Calculated properties

Within r²SCAN, Sc4CuAl3 [P4/mmm, #123] is found to have a L* of 79, a redness (a*) of 0.00, a CIELAB b* of 4 and a C* of 4.
Within r²SCAN with spin–orbit coupling, BaYAgF6 [P-31c, #163] is found to have an energy separation of the spin-split valence bands of 0.00 meV, a spin-splitting coefficient α_VB of 0.00 eV Å, a spin-orbit-induced spin splitting in the conduction band of 0.00 meV and a CB spin-splitting coefficient α of 0.00 eV Å.
Within r²SCAN+rVV10, a-Ta0.5Ti0.22Ge0.2Nb0.08O2.29 (remark: a learned potential made the glass) is found to have a Cahill minimum lattice thermal conductivity at 300 K of 0.77 W/(m·K), a Cahill–Pohl κ_min(T → ∞) of 0.83 W/(m·K), a speed of sound (longitudinal) of 4.07 km/s and a transverse speed of sound of 2.27 km/s.
Cu9Zn2Ge [P4/mmm, #123] was studied in r²SCAN+SOC, where its average volume per atom equals 12.1 A^3/atom.
Conduction electrons in CaV2O6 [C2/m, #12] was studied in r²SCAN with spin–orbit coupling, where its thermopower at 900 K for a doping level of 1e+18 cm⁻³ equals -872 μV K⁻¹, its thermopower at 900 K for a doping level of 1e+19 cm⁻³ equals -674 μV K⁻¹, its thermopower at 900 K for a doping level of 1e+20 cm⁻³ equals -475 μV K⁻¹ and its thermopower at 900 K for a doping level of 1e+21 cm⁻³ equals -276 μV K⁻¹.
Within r²SCAN with spin–orbit coupling, BiCdInCl6 [P-31c, #163] is found to have an energy separation of the spin-split valence bands of 0.00 meV, a spin-splitting coefficient α_VB of 0.00 eV Å, a spin-orbit-induced spin splitting in the conduction band of 0.00 meV and a CB spin-splitting coefficient α of 0.00 eV Å.
Within r²SCAN, Pr2SiO4(CN2) [P-1, #2] is found to have a mean vibrational wavenumber of the Pr sublattice of 138 1/cm, a mean vibrational wavenumber of the Si sublattice of 594 1/cm, a mean vibrational wavenumber of the C sublattice of 862 1/cm, a mean vibrational wavenumber of the O sublattice of 468 1/cm and a mean vibrational wavenumber of the N sublattice of 563 1/cm.
Na4CdO3 [I-4m2, #119] was studied in r²SCAN+rVV10, where its G equals 28 GPa and its Young's modulus E equals 73 GPa.
Ba2Ag2HfSe5 [C2/m, #12] was studied in HSE06 with spin–orbit coupling, where its ratio of electrical conductivity to relaxation time along the highest-conductivity axis at 600 K without doping equals 0.0021 ×10¹⁸ per Ω m s, its ratio of electrical conductivity to relaxation time along the highest-conductivity axis at 900 K without doping equals 0.059 ×10¹⁸ per Ω m s, its undoped conductivity-to-relaxation-time ratio in the second most conductive principal direction at 600 K equals 0.00059 ×10¹⁸ per Ω m s, its undoped conductivity-to-relaxation-time ratio in the second most conductive principal direction at 900 K equals 0.015 ×10¹⁸ per Ω m s, its undoped conductivity-to-relaxation-time ratio in the third most conductive principal direction at 600 K equals 0.00042 ×10¹⁸ per Ω m s and its undoped conductivity-to-relaxation-time ratio in the third most conductive principal direction at 900 K equals 0.012 ×10¹⁸ per Ω m s.
Sc2Ru2In [Immm] was studied in r²SCAN, where its Ru–Ru nearest-neighbor distance equals 2.39 angstrom, its nearest-neighbour bond length d(Sc–Ru) equals 2.72 angstrom and its nearest-neighbour bond length d(Ru–In) equals 2.73 angstrom.
Within DFT-LDA, Mn2AlB2 MAB phase [Cmmm, #65] (+1.2% (100) biaxial strain) is found to have a net magnetic moment μ of 0.17 Bohr magnetons per atom.
A neutral Nb vacancy in Nb2Sn [I4/mmm] (27-atom cell) was studied in r²SCAN+D3(BJ)-ATM+SOC, where its electronic density of states near the Fermi level (within about 0.4 eV) equals 0.547 states/eV per atom.